Simulation summary

- LaAcTh₂As₄ in P2/m, monoclinic: r²SCAN+rVV10 As 4s projected DOS at the Fermi level (states/eV per As atom) 0.002, As 4p projected DOS at the Fermi level (states/eV per As atom) 0.077
- Zr₆Ir₂N in P2₁/c, monoclinic: r2SCAN Fermi-level density of states g(EF) in the presence of SOC 0.74 per eV per atom, atomisation energy per atom including spin-orbit effects 6.58 eV/atom
- NbRu₃P₂ in Pmc2₁, orthorhombic: r2SCAN formation enthalpy -0.7 eV/atom
- Ag₂CO₃ in C2/c, monoclinic: r²SCAN+rVV10 Vzz(Ag) -11.3 ×10²¹ V/m², η of the EFG at Ag 0.91, Vzz(C) 2.63 ×10²¹ V/m², η of the EFG at C 0.13
- CsAcMnS₄ in P2₁/m, monoclinic: r²SCAN+rVV10 size of the spin moment per manganese atom with spin-orbit interaction included 2.69 μ_B
- V₅PdPt₄ in P4/mmm, tetragonal: r2SCAN product of resistivity and electron mean free path along the least favourable axis 13.8 ×10⁻¹⁶ Ω m²
- pyrochlore Lu₂Ge₂O₇: r2SCAN dominant Raman mode frequency 570 cm⁻¹, percent of the area under the Raman spectrum due to the strongest band 43, scattering efficiency of the most intense Raman band 63 ×10⁻⁹ per cm per sr, Raman efficiency (total) 150 ×10⁻⁹ per cm per sr, ⟨ε∞⟩ 4.10
- CuPd(110) on YOF(0001) (rhombohedral oxyfluoride structure): r²SCAN+rVV10 (remark: this method failed a lab check: a work of adhesion's change between two substrates) separation work 0.57 J m-2, work of adhesion (capped at twice the metal surface energy) 0.57 J m-2, wetting angle 135 degrees
- Ca₂Ag₂Au₃ in C2/m, monoclinic: r2SCAN C11 96.5 GPa, C12 58.7 GPa, C13 51.7 GPa, C22 105 GPa, C23 67.4 GPa, C33 107 GPa
- La₂Ni₂In in P4/mbm, tetragonal: r2SCAN plasma frequency 3.7 eV, rms electron speed at EF 0.41 ×10⁶ m/s, Allen–Dynes logarithmically averaged phonon energy 8.6 meV, λ-weighted rms phonon frequency √⟨ω²⟩ 10 meV, λ⟨ω²⟩ 73 meV², energy below which phonons contribute 50% of the EPC constant λ 8.4 meV
- Rh₃ZnGa₂ in P4/mmm, tetragonal: r2SCAN reflectivity (450 nm) 49 %, reflectivity (550 nm) 49 %, reflectivity (633 nm) 49 %, reflectivity (650 nm) 49 %
- Cu₂AsTe₄ in P4̄2m, tetragonal: r²SCAN+rVV10 absorption cross section per unit volume of a small sphere in water from 400 to 700 nm 20 μm²/μm³, absorption cross section per unit volume of a small sphere in water from 700 to 1350 nm 11 μm²/μm³
- TiMo₂Si in P4₂/mmc, tetragonal, (201) facet: r2SCAN surface energy 2.7 J m-2
- La₂Pt₄InGa₃ in P4̄m2, tetragonal: r2SCAN unscreened intraband plasma energy 4.46 eV, minimum unscreened plasma energy over polarizations 2.85 eV, energy of the lowest-lying plasmon 12.90 eV, plasmonic quality factor −ε1/ε2 at 633 nm 0.28, solar absorptivity of the opaque material 38 %, luminous transmittance T_lum for a 10 nm thin film 36 %
- ZrIrIn₅ in P4/mmm, tetragonal: r2SCAN density 9.314 g/cm3, average nearest-neighbour interatomic distance 2.851 Å, unit-cell parameter a 4.574 Å, lattice parameter c 7.307 Å, mean bond length between the Ir site and its 8 nearest neighbours 2.735 Å
- YMg₂Au₄Al in R3̄m, rhombohedral: r2SCAN Y 4d projected DOS at the Fermi level (states/eV per Y atom) 0.92, Au 5d projected DOS at the Fermi level (states/eV per Au atom) 0.064, Al 3p projected DOS at the Fermi level (states/eV per Al atom) 0.36
- Sr₂MgSbAs in Cmc2₁, orthorhombic, free carriers (electrons): HSE06 with spin–orbit coupling Seebeck coefficient α for a doping density of 1e+18/cm³ at 600 K -509 uV/K, Seebeck coefficient α for a doping density of 1e+19/cm³ at 600 K -314 uV/K, Seebeck coefficient α for a doping density of 1e+20/cm³ at 600 K -142 uV/K, Seebeck coefficient α for a doping density of 1e+21/cm³ at 600 K -58 uV/K
- BaLa(BO₃)₂ in C2/c, monoclinic: r2SCAN (remark: metallic, and in good metals electrons carry most of the heat) ratio of bulk to shear moduli (K/G) 3.69, longitudinal sound velocity 4.75 km/s, vt 2.12 km/s, Debye sound velocity vD 2.39 km/s, ΘD 291 K, amorphous limit of the lattice thermal conductivity 0.84 W/(m K)
- C₂₃H₂₉O₄P in P1, triclinic: r²SCAN+rVV10 bulk modulus B 10 GPa
- HfZrPdAu in P4mm, tetragonal: r2SCAN mean Hf Bader volume 16.7 Å³, mean Zr Bader volume 16.6 Å³, mean Pd Bader volume 19.8 Å³, mean Au Bader volume 22.3 Å³
- MgPd₂Cu in I4/mmm, tetragonal: r2SCAN reflectivity (450 nm) 54 %, reflectivity (550 nm) 60 %, reflectivity (633 nm) 64 %, reflectivity (650 nm) 65 %
- RbAgZrTe₂S in P2₁/m, monoclinic: r2SCAN formation enthalpy -1.2 eV/atom
- Ba₂Zr₆BCl₁₇ in I4/m, tetragonal, neutral Cl monovacancy (VCl): r²SCAN+rVV10 vacancy-induced Δμ_tot 0.97 μ_B
- zircon-type LaVO₄: r²SCAN+U modulus of elasticity in shear 35 GPa, modulus of elasticity in tension 95 GPa
- Rh₂ZrGe in Cmcm, orthorhombic: r2SCAN formation enthalpy -0.9 eV/atom
- Sr2ZnSbO6 in I4/m: r2SCAN density of states at the Fermi energy 0.54 per eV per atom
- CaMg2Pt2 in I4/mmm: r2SCAN ε1 at 633 nm 3.4, ε″(633 nm) 14
- Cs₂SiTeSeS in C2/m, monoclinic: r²SCAN+rVV10 hole effective mass along b 0.62 m₀, effective mass of holes at 9° to the c-axis 1.4 m₀, hole mass 9° off the bc-plane normal 3.4 m₀
- Ce₃MnGaS₇ in P6₃, hexagonal, at 600 K: r2SCAN phonon thermal conductivity (κph) 1.0 W/(m K), lattice thermal conductivity without isotope scattering 1.0 W/(m K), phonon thermal conductivity for a grain size of 100 nm 0.84 W/(m K), phonon thermal diffusivity Dph 0.56 mm²/s, volumetric heat capacity at constant volume 1.80 MJ/(m³ K), heat-capacity-weighted anharmonic linewidth-to-frequency ratio in percent 6.0
- Mn2Rh3Si in Cmmm: r2SCAN C44 103 GPa, C55 103 GPa, C66 85.8 GPa
- ZrF₄ in Ccce, orthorhombic, two-dimensional (2D) nanosheet, 3 layers: HSE06+D3 cleaving energy 0.2 J m-2
- Pd₁₅P₂ in R3̄, rhombohedral: r2SCAN unscreened intraband plasma energy 3.12 eV, minimum unscreened plasma energy over polarizations 3.01 eV, plasmonic quality factor −ε1/ε2 at 633 nm 0.40, solar absorptivity of the opaque material 37 %, luminous transmittance T_lum for a 10 nm thin film 23 %, width of the hyperbolic region 0.00 eV